zirconium tin fluoride ZrSn2F8 (C2) by rev-vdW-DF2 → unit cell volume 371.8 Å³, number of formula units Z 2
PtNi7 (C2/m) by PET-OMat-S (machine-learned potential) → unit-cell volume 183.6 Å³, number of formula units Z 2, volume per atom 11.47 Å³
Ge6SiC (P3m1) by PBE → volume of the conventional unit cell 163.7 Å³, number of formula units Z 1
CdAl2Se4 (cadmium aluminum selenide) (C2) by r2SCAN → unit cell volume 364.6 Å³, number of formula units Z 2, volume per atom 26.05 Å³
Sc4Si2TeSe (P2/m) by PET-OMat-S (machine-learned potential) → conventional cell volume 175.7 Å³, number of formula units Z 1
Ca-Pd-Au compound CaPd2Au3 (P6/mmm) by r2SCAN → cell volume V (6 atoms) 117.2 Å³
Pt7Ga3 (Pmc21) by PBE → conventional cell volume (20 atoms) 307.0 Å³
lead zinc sulfide Pb2ZnS3 (Cmcm) by LDA → volume of the unit cell (24 atoms) 525.8 Å³
calcium lithium silicide CaLiSi (P4/nmm) by PBEsol → cell volume 128.9 Å³, number of atoms in the cell 6
ScAu2Ga (P63/mmc) by r2SCAN → cell volume V 147.4 Å³, number of atoms in the cell 8
K2CeTbTe4 (P2/m) by r2SCAN+rVV10 → volume of the unit cell 291.0 Å³, number of formula units Z 1
copper tin phosphide Cu4SnP10 (R3m) by r2SCAN → unit cell volume (hexagonal axes, 45 atoms) 814.5 Å³, volume per atom 18.10 Å³
Cs2LiInBi2 (Ibam) by r2SCAN+rVV10 → unit cell volume 915.4 Å³, number of formula units Z 4
Cu2As2O7 (C2/m) by PET-OMat-S (machine-learned potential) → volume of the unit cell 292.3 Å³, number of atoms in the cell 22
PbHfO3 (Pbam) by r2SCAN+D3 → unit-cell volume (40 atoms) 558.4 Å³
Hf-Zr-Ag compound HfZrAg2 (Cmm2) by MS-PBEl → unit cell volume 156.3 Å³, number of formula units Z 2
Cd2Hg3Se2Te3 (Imm2) by PET-OMat-S (machine-learned potential) → unit cell volume 682.6 Å³, number of formula units Z 2
In2Ga5N7 (I-4m2) by PBEsol → conventional cell volume (28 atoms) 348.7 Å³
La-Pd-Hg-Ga compound LaPdHgGa2 (F222) by HISS+SOC → cell volume V (Z = 4) 417.2 Å³, volume per atom 20.86 Å³
Y2RhH2 (I4/mmm) by PBEsol → cell volume V (Z = 2) 145.6 Å³
CsGaOS (Pmm2) by MACE-MPA-0 (machine-learned potential) → unit cell volume (Z = 1) 97.28 Å³, volume per atom 24.32 Å³
rubidium lead neptunium selenide Rb3Pb2NpSe6 (C2/m) by r2SCAN+rVV10 → volume of the unit cell (Z = 2) 766.1 Å³, volume per atom 31.92 Å³
SrCuC (P-1) by r2SCAN → volume of the unit cell (Z = 6) 337.5 Å³
molybdenum indium tin telluride MoIn31Sn16Te16 (P2) by r2SCAN+rVV10 → cell volume (64 atoms) 2279 Å³
chromium nitride Cr3N2 (R-3c) by MACE-MPA-0 (machine-learned potential) → unit cell volume (hexagonal axes) 268.8 Å³, number of atoms in the cell 30
Pd8SbAs2 (C2/m) by r2SCAN → volume of the unit cell 349.4 Å³, number of atoms in the cell 22
MgAl2Se3S (Cm) by PBEsol → unit cell volume 334.7 Å³, number of atoms in the cell 14
Zr4CuSnC2 (P-6m2) by MACE-MPA-0 (machine-learned potential) → unit cell volume (Z = 1) 136.9 Å³
samarium chromium molybdenum oxide Sm2CrMoO8 (I-4m2) by PBEsol → unit-cell volume (Z = 2) 351.8 Å³, volume per atom 14.66 Å³
Mg-Pt-Au compound Mg3PtAu2 (P4/mmm) by MS-PBEl → conventional cell volume 100.8 Å³, number of formula units Z 1
zinc lanthanum oxide ZnLa2O4 (I4/mmm) by PET-MAD-S 1.6 (machine-learned potential) → unit cell volume (14 atoms) 191.5 Å³, volume per atom 13.68 Å³
LiBaSr3B3N6 (R-3m) by PBEsol → cell volume V (hexagonal axes) 627.6 Å³, number of formula units Z 3